Simulation summary

With r²SCAN, we obtain for CaPb2Cd5O8 [I4/mmm, tetragonal] a volume of the conventional unit cell (32 atoms) of 458.9 Å³.